First-principles data

Task: estimate the r²SCAN result for a (001)-oriented monoclinic O$_4$SiSr$_2$ surface (remark: about 1.2 eV more on a face of like energy).
Answer: surface electron affinity χ from a semilocal functional -0.94 eV and surface ionization potential (semilocal DFT) 4.46 eV

Q: What does r2SCAN+rVV10 give for the (110) surface of chalcopyrite CuGaS2 [I-42d]?
A: The surface electron affinity χ from a semilocal functional is 4.08 eV and the surface ionization potential (semilocal DFT) is 5.36 eV.